r²SCAN with HSE06 band edges gives Zr on Al's site in α-Al2O3 (space group R-3c) (in the growth that favours it most) a defect formation energy at the valence band maximum (q = +1) of -2.56 eV, a defect formation energy at the valence band maximum (q = 0) of 3.71 eV, a defect formation energy at the valence band maximum (q = -1) of 11.16 eV, a defect formation energy at the valence band maximum (q = -2) of 19.34 eV and a defect formation energy at the valence band maximum (q = -3) of 27.86 eV. r²SCAN with HSE06 band edges predicts that the v_{O} defect in Li4TaNb3O12 (space group R3) (site 9b at 0.01 0.38 0.47, in the growth that favours it most) (remark: further charges may be stable) has a defect formation energy at the valence band maximum (q = +2) of -5.62 eV, a defect formation energy at the valence band maximum (q = +1) of -1.54 eV and a defect formation energy at the valence band maximum (q = 0) of 2.78 eV. r²SCAN with HSE06 band edges gives Mg on La's site in LaSiBO5 (space group P31) (in the growth that favours it most) (remark: further charges may be stable) a defect formation energy at the valence band maximum (q = 0) of 2.83 eV and a defect formation energy at the valence band maximum (q = -1) of 4.48 eV. r²SCAN with HSE06 band edges gives Se on C's site in C (space group Fd-3m) (in the growth that favours it most) a defect formation energy at the valence band maximum (q = +2) of 8.00 eV, a defect formation energy at the valence band maximum (q = +1) of 10.85 eV, a defect formation energy at the valence band maximum (q = 0) of 14.77 eV and a defect formation energy at the valence band maximum (q = -1) of 19.76 eV. r²SCAN+rVV10 with HSE06 band edges predicts that the F_{Te} defect in BaPdTe (space group I41md) (in the growth that favours it most) has a defect formation energy at the valence band maximum (q = +1) of 2.19 eV and a defect formation energy at the valence band maximum (q = 0) of 3.09 eV. r²SCAN with HSE06 band edges gives Zr on Bi's site in BiPO4 (space group P21/m) (in the growth that favours it most) a defect formation energy at the valence band maximum (q = +1) of -1.94 eV, a defect formation energy at the valence band maximum (q = 0) of 1.55 eV and a defect formation energy at the valence band maximum (q = -1) of 6.20 eV. r²SCAN with HSE06 band edges gives the Sr_{Ag} defect in keutschite (AgCu2AsS4) (in the growth that favours it most) a defect formation energy at the valence band maximum (q = +1) of 0.84 eV and a defect formation energy at the valence band maximum (q = 0) of 2.03 eV. r²SCAN+rVV10 with HSE06 band edges predicts that the Ta_{Mo} defect in Cu2MoSe4 (space group P-42m) (in the growth that favours it most) has a defect formation energy at the valence band maximum (q = 0) of 0.95 eV and a defect formation energy at the valence band maximum (q = -1) of 1.08 eV.